DFT results

compound	space group	functional	cell volume per atom [Å³/atom]
CeThO₄ (cerium thorium oxide)	P3̄m1, no. 164	r2SCAN+rVV10	13.8
Ta₃NbSe₈ (tantalum niobium selenide)	P3̄m1, no. 164	HSE06+D3(BJ)	20.2
Ca₄Ir₆O₁₉ (calcium iridium oxide)	I23, no. 197	r²SCAN	12.9
KNpVBr₆ (potassium neptunium vanadium bromide)	P3̄1c, no. 163	r2SCAN+U+rVV10	34.0